formula & symmetry & method & remark & net magnetic moment [μB/formula unit] \\
\hline
Bi11Cd6Mg9Pm & R3m, no. 160 & DFT-r2SCAN & 4f moments left out & 0.00 \\
NbSi2VZr2 & P-4m2, no. 115 & DFT-r2SCAN & the magnetic order is undecided & 0.00 \\
Ag2CoCu & P4/mmm, no. 123 & DFT-r2SCAN & another spin order may be lower & 1.96 \\
Cu3O7VW & R3m, no. 160 & DFT-PBE & - & 0.00 \\
Ag3Nb4O12 & Im-3 & DFT-r2SCAN & the magnetic order is undecided & 1.00 \\
As2MnMo & P21/m, no. 11 & DFT-r2SCAN & - & 0.00 \\
HgInPSe & R3m, no. 160 & r²SCAN+rVV10 & - & 0.00 \\
K3BaW4O12 & Im-3m & DFT-r2SCAN & the magnetic order is undecided & 0.49 \\